We ran HSE06 hybrid DFT on As on Si's site next to a vacancy of Si in diamond cubic Si in Fd-3m (remark: shallow levels aren't counted) and found that its upper limit of the stable charge-state range is 1 e and its lowest stable net charge is -1 e. We ran HSE06 hybrid DFT on the Va_Be–H_i complex in wurtzite beryllium monoxide (remark: shallow levels aren't counted) and found that its upper limit of the stable charge-state range is 1 e and its lowest stable net charge is -3 e. We ran HSE06 hybrid DFT on As_Ge in argutite (germanium(IV) oxide) (remark: shallow levels aren't counted) and found that its upper limit of the stable charge-state range is 1 e and its lowest stable net charge is -1 e. We ran HSE06 hybrid DFT on F on O's site next to La on Al's site in α-Al2O3 in R-3c (remark: the host may rearrange around F_O–La_Al(+3); shallow levels aren't counted) and found that its upper limit of the stable charge-state range is 3 e.